When rock-salt potassium fluoride is calculated with PET-OMat-S (machine-learned potential), the unit cell volume (Z = 4) is 159.4 Å³ and the volume per atom is 19.92 Å³.
When LiAgB2Si2 in P-3m1 is calculated with GGA-PBE, the unit cell volume (Z = 1) is 81.71 Å³.
When Fr2PoO3 in P-3 is calculated with r²SCAN+rVV10, the unit cell volume is 330.4 Å³, the number of atoms in the cell is 12 and the volume per atom is 27.53 Å³.
We ran GGA-PBE on CuZnSSe in P3m1 and found that its unit cell volume is 82.27 Å³ and its number of atoms in the cell is 4.
When La2Te3 in Fddd is calculated with GGA-PBEsol, the unit cell volume is 3187 Å³ and the number of atoms in the cell is 80.
When SrAl2O4 (strontium aluminate) in C2 is calculated with LDA, the unit cell volume (28 atoms) is 373.2 Å³ and the volume per atom is 13.33 Å³.
We ran r²SCAN+D4 on CsCl-type potassium chloride and found that its unit cell volume (2 atoms) is 52.81 Å³.
When Ni3In2 in P-3m1 is calculated with WC, the unit cell volume is 76.33 Å³ and the number of atoms in the cell is 5.
When Ba2ZnF6 in P-3m1 is calculated with HSE, the unit cell volume is 132.6 Å³ and the number of atoms in the cell is 9.
We ran HSE on BaZrAs2O8 in P-3m1 and found that its unit cell volume is 197.7 Å³ and its number of atoms in the cell is 12.
We ran GGA-PBEsol on MoPtNi2 in I-4m2 and found that its unit cell volume is 101.3 Å³ and its number of atoms in the cell is 8.
When Ru5Rh in P-3m1 is calculated with r²SCAN+rVV10, the unit cell volume (12 atoms) is 161.5 Å³.